Calculated properties

crystal, symmetry, case, method, remark, result
HgAg2SiTe4, "I-42m, #121", electron carriers, r2SCAN with spin–orbit coupling, "The undoped crystal's own electrons and holes change the coefficient by 10 μV/K or more up to 10¹⁹ per cm³ at 600 K and up to 10¹⁹ at 900 K, and the second set's often at heavier doping and lower temperature too. Those values hang on the gap, and on giving electrons and holes the same relaxation time. r2SCAN usually makes a gap too narrow. HSE06 gives these bands a gap of 0.48 eV", Seebeck coefficient at 600 K (doping 1e+18 per cm³) -155 μV/K; Seebeck coefficient at 600 K (doping 1e+19 per cm³) -190 μV/K; Seebeck coefficient at 600 K (doping 1e+20 per cm³) -103 μV/K
platinum diselenide, "R-3m, #166", electron carriers, HSE06 with spin–orbit coupling, -, Seebeck coefficient at 600 K (doping 1e+18 per cm³) -656 μV/K; Seebeck coefficient at 600 K (doping 1e+19 per cm³) -468 μV/K; Seebeck coefficient at 600 K (doping 1e+20 per cm³) -275 μV/K; Seebeck coefficient at 600 K (doping 1e+21 per cm³) -108 μV/K
PON, I212121, holes, HSE06 with spin–orbit coupling, -, Seebeck coefficient at 600 K (doping 1e+18 per cm³) 683 μV/K; Seebeck coefficient at 600 K (doping 1e+19 per cm³) 485 μV/K; Seebeck coefficient at 600 K (doping 1e+20 per cm³) 290 μV/K; Seebeck coefficient at 600 K (doping 1e+21 per cm³) 123 μV/K
PtOF2, Pca21, electrons, HSE06 with spin–orbit coupling, -, Seebeck coefficient at 600 K (doping 1e+18 per cm³) -665 μV/K; Seebeck coefficient at 600 K (doping 1e+19 per cm³) -467 μV/K; Seebeck coefficient at 600 K (doping 1e+20 per cm³) -272 μV/K; Seebeck coefficient at 600 K (doping 1e+21 per cm³) -108 μV/K
BiYS3, "P2_1/m, #11", electron carriers, HSE06 with spin–orbit coupling, -, Seebeck coefficient at 600 K (doping 1e+18 per cm³) -658 μV/K; Seebeck coefficient at 600 K (doping 1e+19 per cm³) -460 μV/K; Seebeck coefficient at 600 K (doping 1e+20 per cm³) -265 μV/K; Seebeck coefficient at 600 K (doping 1e+21 per cm³) -86 μV/K
rubidium cadmium bromide, "Pnma, #62", electron carriers, r2SCAN with spin–orbit coupling, -, Seebeck coefficient at 600 K (doping 1e+18 per cm³) -452 μV/K; Seebeck coefficient at 600 K (doping 1e+19 per cm³) -258 μV/K; Seebeck coefficient at 600 K (doping 1e+20 per cm³) -96 μV/K
BaLi2Si, "Pmmn, #59", electron carriers, r2SCAN with spin–orbit coupling, "The undoped crystal's own electrons and holes change the coefficient by 10 μV/K or more up to 10²⁰ per cm³ at 300 K, up to 10²⁰ at 600 K and up to 10²⁰ at 900 K, and the second set's often at heavier doping and lower temperature too. Those values, of which some even have their sign reversed, hang on the overlap, and on giving electrons and holes the same relaxation time. r2SCAN can close a real gap. HSE06 gives these bands no gap", Seebeck coefficient at 600 K (doping 1e+18 per cm³) 13 μV/K; Seebeck coefficient at 600 K (doping 1e+19 per cm³) 11 μV/K; Seebeck coefficient at 600 K (doping 1e+20 per cm³) -8 μV/K; Seebeck coefficient at 600 K (doping 1e+21 per cm³) -47 μV/K
Bi3TeO9B, "P6_3, #173", electron carriers, HSE06 with spin–orbit coupling, -, Seebeck coefficient at 600 K (doping 1e+18 per cm³) -593 μV/K; Seebeck coefficient at 600 K (doping 1e+19 per cm³) -395 μV/K; Seebeck coefficient at 600 K (doping 1e+20 per cm³) -204 μV/K; Seebeck coefficient at 600 K (doping 1e+21 per cm³) -49 μV/K
calcium magnesium nitride, "P-3m1, #164", hole carriers, HSE06 with spin–orbit coupling, -, Seebeck coefficient at 600 K (doping 1e+18 per cm³) 711 μV/K; Seebeck coefficient at 600 K (doping 1e+19 per cm³) 513 μV/K; Seebeck coefficient at 600 K (doping 1e+20 per cm³) 324 μV/K; Seebeck coefficient at 600 K (doping 1e+21 per cm³) 166 μV/K
Ca6HfO8, Fm-3m, electrons, r2SCAN with spin–orbit coupling, -, Seebeck coefficient at 600 K (doping 1e+18 per cm³) -647 μV/K; Seebeck coefficient at 600 K (doping 1e+19 per cm³) -450 μV/K; Seebeck coefficient at 600 K (doping 1e+20 per cm³) -257 μV/K; Seebeck coefficient at 600 K (doping 1e+21 per cm³) -96 μV/K
In2CuAgS4, "I-4, #82", hole carriers, r2SCAN with spin–orbit coupling, "The undoped crystal's own electrons and holes change the coefficient by 10 μV/K or more up to 10¹⁹ per cm³ at 600 K and up to 10¹⁹ at 900 K, and the second set's often at heavier doping and lower temperature too. Those values, of which some even have their sign reversed, hang on the gap, and on giving electrons and holes the same relaxation time. r2SCAN usually makes a gap too narrow. HSE06 gives these bands a gap of 1.26 eV", Seebeck coefficient at 600 K (doping 1e+18 per cm³) 102 μV/K; Seebeck coefficient at 600 K (doping 1e+19 per cm³) 491 μV/K; Seebeck coefficient at 600 K (doping 1e+20 per cm³) 314 μV/K; Seebeck coefficient at 600 K (doping 1e+21 per cm³) 146 μV/K
CrCa3N4, "Pnma, #62", hole carriers, HSE06 with spin–orbit coupling, -, Seebeck coefficient at 600 K (doping 1e+18 per cm³) 669 μV/K; Seebeck coefficient at 600 K (doping 1e+19 per cm³) 471 μV/K; Seebeck coefficient at 600 K (doping 1e+20 per cm³) 276 μV/K; Seebeck coefficient at 600 K (doping 1e+21 per cm³) 104 μV/K
Ti2La2SiO9, "C2/m, #12", electron carriers, r2SCAN with spin–orbit coupling, -, Seebeck coefficient at 600 K (doping 1e+18 per cm³) -717 μV/K; Seebeck coefficient at 600 K (doping 1e+19 per cm³) -518 μV/K; Seebeck coefficient at 600 K (doping 1e+20 per cm³) -318 μV/K; Seebeck coefficient at 600 K (doping 1e+21 per cm³) -107 μV/K
open-framework silicon (Si24), -, electron carriers, r2SCAN with spin–orbit coupling, "The undoped crystal's own electrons and holes change the coefficient by 10 μV/K or more up to 10¹⁹ per cm³ at 900 K, and the second set's often at heavier doping and lower temperature too. Those values hang on the gap, and on giving electrons and holes the same relaxation time. r2SCAN usually makes a gap too narrow. HSE06 gives these bands a gap of 1.03 eV", Seebeck coefficient at 600 K (doping 1e+18 per cm³) -593 μV/K; Seebeck coefficient at 600 K (doping 1e+19 per cm³) -401 μV/K; Seebeck coefficient at 600 K (doping 1e+20 per cm³) -208 μV/K; Seebeck coefficient at 600 K (doping 1e+21 per cm³) -65 μV/K
magnesium pyroborate, "P-1, #2", hole carriers, r2SCAN with spin–orbit coupling, "The holes are so heavy that they may hop rather than move in bands, which the calculation assumes", Seebeck coefficient at 600 K (doping 1e+18 per cm³) 792 μV/K; Seebeck coefficient at 600 K (doping 1e+19 per cm³) 594 μV/K; Seebeck coefficient at 600 K (doping 1e+20 per cm³) 395 μV/K; Seebeck coefficient at 600 K (doping 1e+21 per cm³) 195 μV/K
scandium vanadate, "P2/c, #13", electron carriers, r2SCAN with spin–orbit coupling, -, Seebeck coefficient at 600 K (doping 1e+18 per cm³) -811 μV/K; Seebeck coefficient at 600 K (doping 1e+19 per cm³) -612 μV/K; Seebeck coefficient at 600 K (doping 1e+20 per cm³) -414 μV/K; Seebeck coefficient at 600 K (doping 1e+21 per cm³) -219 μV/K
Rh2UO6, P42/mnm, electrons, HSE06 with spin–orbit coupling, "The electrons are so heavy that they may hop rather than move in bands, which the calculation assumes", Seebeck coefficient at 600 K (doping 1e+18 per cm³) -815 μV/K; Seebeck coefficient at 600 K (doping 1e+19 per cm³) -617 μV/K; Seebeck coefficient at 600 K (doping 1e+20 per cm³) -418 μV/K; Seebeck coefficient at 600 K (doping 1e+21 per cm³) -217 μV/K
SnZrCa2O6, "R3, #146", hole carriers, HSE06 with spin–orbit coupling, "The holes are so heavy that they may hop rather than move in bands, which the calculation assumes", Seebeck coefficient at 600 K (doping 1e+18 per cm³) 881 μV/K; Seebeck coefficient at 600 K (doping 1e+19 per cm³) 683 μV/K; Seebeck coefficient at 600 K (doping 1e+20 per cm³) 485 μV/K; Seebeck coefficient at 600 K (doping 1e+21 per cm³) 287 μV/K
ErTlSe2, "R-3m, #166", electron carriers, r2SCAN with spin–orbit coupling, -, Seebeck coefficient at 600 K (doping 1e+18 per cm³) -706 μV/K; Seebeck coefficient at 600 K (doping 1e+19 per cm³) -508 μV/K; Seebeck coefficient at 600 K (doping 1e+20 per cm³) -311 μV/K; Seebeck coefficient at 600 K (doping 1e+21 per cm³) -137 μV/K
cesium metaborate, "R-3c, #167", electron carriers, r2SCAN with spin–orbit coupling, -, Seebeck coefficient at 600 K (doping 1e+18 per cm³) -504 μV/K; Seebeck coefficient at 600 K (doping 1e+19 per cm³) -308 μV/K; Seebeck coefficient at 600 K (doping 1e+20 per cm³) -132 μV/K
yttrium scandate, "P6_3/mmc, #194", electron carriers, r2SCAN with spin–orbit coupling, -, Seebeck coefficient at 600 K (doping 1e+18 per cm³) -694 μV/K; Seebeck coefficient at 600 K (doping 1e+19 per cm³) -496 μV/K; Seebeck coefficient at 600 K (doping 1e+20 per cm³) -297 μV/K; Seebeck coefficient at 600 K (doping 1e+21 per cm³) -106 μV/K
Ga3CuP2Se2, "P-4m2, #115", electron carriers, r2SCAN with spin–orbit coupling, "The undoped crystal's own electrons and holes change the coefficient by 10 μV/K or more up to 10¹⁸ per cm³ at 900 K, and the second set's often at heavier doping and lower temperature too. Those values hang on the gap, and on giving electrons and holes the same relaxation time. r2SCAN usually makes a gap too narrow. HSE06 gives these bands a gap of 1.53 eV", Seebeck coefficient at 600 K (doping 1e+18 per cm³) -442 μV/K; Seebeck coefficient at 600 K (doping 1e+19 per cm³) -262 μV/K; Seebeck coefficient at 600 K (doping 1e+20 per cm³) -127 μV/K; Seebeck coefficient at 600 K (doping 1e+21 per cm³) -77 μV/K
AuRbO2, "Cmcm, #63", hole carriers, r2SCAN with spin–orbit coupling, -, Seebeck coefficient at 600 K (doping 1e+18 per cm³) 802 μV/K; Seebeck coefficient at 600 K (doping 1e+19 per cm³) 603 μV/K; Seebeck coefficient at 600 K (doping 1e+20 per cm³) 405 μV/K; Seebeck coefficient at 600 K (doping 1e+21 per cm³) 211 μV/K
Ti2Al2BaO8, "P-3, #147", electron carriers, r2SCAN with spin–orbit coupling, "The electrons are so heavy that they may hop rather than move in bands, which the calculation assumes", Seebeck coefficient at 600 K (doping 1e+18 per cm³) -866 μV/K; Seebeck coefficient at 600 K (doping 1e+19 per cm³) -667 μV/K; Seebeck coefficient at 600 K (doping 1e+20 per cm³) -469 μV/K; Seebeck coefficient at 600 K (doping 1e+21 per cm³) -269 μV/K